Simulation summary

Compound  Symmetry  Method  Refractive index at long wavelengths  Electronic permittivity  Refractive index at 589 nm  Birefringence at long wavelengths  Birefringence at 589 nm  Abbe number
AgAsS2O8  R-3  r²SCAN shifted to the HSE06 gap  1.92  3.67  1.96  0.027  0.029  31
BaMnSi2S6  C2/c  r²SCAN shifted to the HSE06 gap  2.30  5.29  2.40  0.056  0.069  17